formula  symmetry  case  theory  remark  result
CuZn2AlTe4  I-42m  Si on Al's site  r2SCAN+rVV10 with HSE06 band edges  -  PL FWHM (300 K, hole capture, initial charge 0) 0.27 eV
triclinic SrGeO3  P-1  native oxygen interstitial (O_i)  r2SCAN with HSE06 band edges  -  300 K emission peak width (FWHM) for capture of a CBM electron by the -1 charge state 0.78 eV
monoclinic C4H6N8S2  P21/c  carbon vacancy (V_C), Wyckoff 4e, x = 0.4, y = 0.07, z = 0.14  r2SCAN+rVV10 with HSE06 band edges  -  PL FWHM (300 K, hole capture, initial charge -1) 0.67 eV
ordered chalcopyrite ZnSnP2  -  tin vacancy (V_Sn)  r2SCAN with HSE06 band edges  further charges may be stable  300 K emission peak width (FWHM) for capture of a CBM electron by the +1 charge state 0.34 eV
triclinic La3Mo4O16F  P-1  oxygen on the fluorine site (O_F)  r2SCAN with HSE06 band edges  -  300 K emission peak width (FWHM) for capture of a CBM electron by the 0 charge state 0.79 eV
monoclinic HfGe2O6  C2/c  native oxygen interstitial (O_i)  r2SCAN with HSE06 band edges  further charges may be stable  PL FWHM (300 K, hole capture, initial charge -2) 0.67 eV
orthorhombic NaTa3O8  Ibam  oxygen-site carbon (C_O), Wyckoff position 16k (0.19, 0.36, 0.3)  r2SCAN with HSE06 band edges  further charges may be stable  PL FWHM (300 K, hole capture, initial charge +2) 0.73 eV
monoclinic RbLaW2O8  C2/m  rubidium-site barium (Ba_Rb)  r2SCAN with HSE06 band edges  further charges may be stable  PL FWHM (300 K, hole capture, initial charge 0) 0.69 eV
tetragonal KBi4F13  I-4  fluorine-site sulfur (S_F), at (x, y, z) = (0.12, 0.77, 0.28), Wyckoff 8g  r2SCAN with HSE06 band edges  further charges may be stable  300 K emission peak width (FWHM) for capture of a CBM electron by the 0 charge state 0.66 eV
topaz-type Al2GeO4F2  -  fluorine-site sulfur (S_F)  r2SCAN with HSE06 band edges  further charges may be stable  PL FWHM (300 K, hole capture, initial charge -1) 0.67 eV
LiNbO3-type MgTiO3  R3c  Mg on Ti's site  r2SCAN with HSE06 band edges  -  300 K emission peak width (FWHM) for capture of a CBM electron by the -1 charge state 0.71 eV
rhombohedral KErO2  R-3m  erbium-site magnesium (Mg_Er)  r2SCAN with HSE06 band edges  -  300 K emission peak width (FWHM) for capture of a CBM electron by the 0 charge state 0.67 eV